Calculated properties

| formula | symmetry | case | method | calculated lowest direct bandgap [eV] |
|---|---|---|---|---|
| AlB2N3 | #44 | -1% axial strain in the [010] direction | LAK | 4.500 |